Calculated properties

| formula | symmetry | system | theory | result |
|---|---|---|---|---|
| orthorhombic Si2N2O(100)/orthorhombic Zn2PN3(100) stack, fit 2 | - | - | r2SCAN+rVV10 | shortest interfacial contact distance 1.82 angstrom |
| SrCe2S4 | I-42d | - | DFT (r2SCAN) | largest sphere-integrated spin magnetisation 1.00 μB; energy by which the best altermagnetic configuration is favored over the best non-altermagnetic one -0.3 meV per magnetic atom |
| K3SbSe3(100) surface | P213 | Se termination above 2 K, from the bulk band edges | hybrid DFT (HSE06) | surface ionisation energy 4.67 eV |
| Ca-Pt compound Ca8Pt | Fm-3m | - | PET-OMat-S (machine-learned potential) | lowest zone-centre optic mode frequency (negative when imaginary) 63.42 cm-1 |